YAgSeS (P21) by HSE06 + spin-orbit coupling → intrinsic thermopower along the most conductive direction at 900 K -350 μV K⁻¹, undoped Seebeck coefficient along the second-best conducting direction at 900 K 202 μV K⁻¹
monoclinic SbTeSe (C2/m) by HSE06 + spin-orbit coupling → intrinsic Seebeck coefficient at 300 K -62 μV K⁻¹, intrinsic Seebeck coefficient at 600 K -35 μV K⁻¹, intrinsic Seebeck coefficient at 900 K -48 μV K⁻¹
orthorhombic SrSc₂S₄ (strontium scandium sulfide) (Pnma) by r2SCAN + spin-orbit coupling → intrinsic Seebeck coefficient at 900 K -209 μV K⁻¹
rhombohedral TlDyS₂ (thallium dysprosium sulfide) (R3̄m) by r2SCAN + spin-orbit coupling → intrinsic Seebeck coefficient along the a axis at 900 K 222 μV K⁻¹, intrinsic Seebeck coefficient along the c axis at 900 K 573 μV K⁻¹
monoclinic SrYAuTe₃ (strontium yttrium gold telluride) (P2₁/m) by HSE06 + spin-orbit coupling → intrinsic thermopower along the most conductive direction at 600 K 205 μV K⁻¹, intrinsic thermopower along the most conductive direction at 900 K 110 μV K⁻¹, undoped Seebeck coefficient along the second-best conducting direction at 600 K -513 μV K⁻¹, undoped Seebeck coefficient along the second-best conducting direction at 900 K -407 μV K⁻¹, Seebeck coeff. (intrinsic, 3rd most conductive direction, 600 K) 40 μV K⁻¹, Seebeck coeff. (intrinsic, 3rd most conductive direction, 900 K) -7 μV K⁻¹
orthorhombic Sr₅P₄ (strontium phosphide) (Cmce) by HSE06 + spin-orbit coupling → intrinsic Seebeck coefficient at 900 K 9 μV K⁻¹
InS (I4/mmm) by r2SCAN + spin-orbit coupling (remark: The undoped crystal's own electrons and holes change the coefficient by 10 μV/K or more up to 10¹⁹ per cm³ at 600 K and up to 10²⁰ at 900 K, and the second set's often at heavier doping and lower temperature too. Those values, of which some even have their sign reversed, hang on the gap, and on giving electrons and holes the same relaxation time. r2SCAN usually makes a gap too narrow. HSE06 gives these bands a gap of 0.63 eV) → intrinsic Seebeck coefficient along the a axis at 300 K 432 μV K⁻¹, intrinsic Seebeck coefficient along the a axis at 600 K 242 μV K⁻¹, intrinsic Seebeck coefficient along the a axis at 900 K 164 μV K⁻¹, intrinsic Seebeck coefficient along the c axis at 300 K -435 μV K⁻¹, intrinsic Seebeck coefficient along the c axis at 600 K -286 μV K⁻¹, intrinsic Seebeck coefficient along the c axis at 900 K -235 μV K⁻¹
hexagonal AgAuIn₂O₄ (silver gold indium oxide) (P6̄m2) by r2SCAN + spin-orbit coupling (remark: The undoped crystal's own electrons and holes change the coefficient by 10 μV/K or more up to 10²⁰ per cm³ at 300 K, up to 10²¹ at 600 K and up to 10²¹ at 900 K, and the second set's often at heavier doping and lower temperature too. Those values hang on the overlap, and on giving electrons and holes the same relaxation time. r2SCAN can close a real gap. HSE06 gives these bands a gap of 0.59 eV) → intrinsic Seebeck coefficient along the a axis at 300 K 104 μV K⁻¹, intrinsic Seebeck coefficient along the a axis at 600 K 78 μV K⁻¹, intrinsic Seebeck coefficient along the a axis at 900 K 59 μV K⁻¹, intrinsic Seebeck coefficient along the c axis at 300 K -72 μV K⁻¹, intrinsic Seebeck coefficient along the c axis at 600 K -92 μV K⁻¹, intrinsic Seebeck coefficient along the c axis at 900 K -90 μV K⁻¹
orthorhombic ZnSiAsP (I2₁2₁2₁) by r2SCAN + spin-orbit coupling → intrinsic Seebeck coefficient along the a axis at 900 K 147 μV K⁻¹, Seebeck coefficient Sb of the undoped material at 900 K -64 μV K⁻¹, intrinsic Seebeck coefficient along the c axis at 900 K -136 μV K⁻¹
tetragonal Zr-Ni-In-Bi compound Zr₂Ni₂InBi (I4̄2d) by r2SCAN + spin-orbit coupling (remark: The undoped crystal's own electrons and holes change the coefficient by 10 μV/K or more up to 10¹⁹ per cm³ at 600 K and up to 10²⁰ at 900 K, and the second set's often at heavier doping and lower temperature too. Those values, of which some even have their sign reversed, hang on the gap, and on giving electrons and holes the same relaxation time. HSE06 gives these bands a gap of 0.50 eV) → intrinsic Seebeck coefficient at 300 K -269 μV K⁻¹, intrinsic Seebeck coefficient at 600 K -174 μV K⁻¹, intrinsic Seebeck coefficient at 900 K -161 μV K⁻¹
ScInTe3 (Cmc21) by r2SCAN + spin-orbit coupling (remark: The undoped crystal's own electrons and holes change the coefficient by 10 μV/K or more up to 10¹⁸ per cm³ at 600 K and up to 10¹⁹ at 900 K, and the second set's often at heavier doping and lower temperature too. Those values hang on the gap, and on giving electrons and holes the same relaxation time. r2SCAN usually makes a gap too narrow. HSE06 gives these bands a gap of 0.86 eV) → intrinsic Seebeck coefficient at 300 K 73 μV K⁻¹, intrinsic Seebeck coefficient at 600 K 0 μV K⁻¹, intrinsic Seebeck coefficient at 900 K 1 μV K⁻¹
3R-Ta₂CS₂ by r2SCAN + spin-orbit coupling (remark: The undoped crystal's own electrons and holes change the coefficient by 10 μV/K or more up to 10²¹ per cm³ at 300 K, up to 10²¹ at 600 K and up to 10²¹ at 900 K, and the second set's often at heavier doping and lower temperature too. Those values, of which some even have their sign reversed, hang on the overlap, and on giving electrons and holes the same relaxation time. r2SCAN can close a real gap) → intrinsic Seebeck coefficient along the a axis at 300 K -12 μV K⁻¹, intrinsic Seebeck coefficient along the a axis at 600 K -20 μV K⁻¹, intrinsic Seebeck coefficient along the a axis at 900 K -24 μV K⁻¹, intrinsic Seebeck coefficient along the c axis at 600 K 9 μV K⁻¹